DFT results

| Crystal | Space group | System | Method | Result |
|---|---|---|---|---|
| tetragonal Ca$_{2}$Ag$_{3}$InAl$_{4}$ intermetallic | #115 | - | r2SCAN | volume-normalized absorption cross section of a small nanosphere in water (400–700 nm) 21 μm²/μm³; volume-normalized absorption cross section of a small nanosphere in water (700–1350 nm) 5.9 μm²/μm³ |
| tetragonal lithium silver fluoride (Li$_{2}$AgF$_{6}$) | #136 | (101) surface | r2SCAN | surface energy σ 0.30 J/m2 |
| SmCu2Si2 | I4/mmm | - | r2SCAN | volume-normalized absorption cross section of a small nanosphere in water (400–700 nm) 15 μm²/μm³; volume-normalized absorption cross section of a small nanosphere in water (700–1350 nm) 6.6 μm²/μm³ |
| orthorhombic BiHSe$_{2}$O$_{6}$ | #36 | - | r²SCAN+rVV10 | average atomic basin volume of bismuth from Bader analysis 19.1 Å^3; average atomic basin volume of hydrogen from Bader analysis 3.8 Å^3; average atomic basin volume of selenium from Bader analysis 15.3 Å^3; average atomic basin volume of oxygen from Bader analysis 15.7 Å^3 |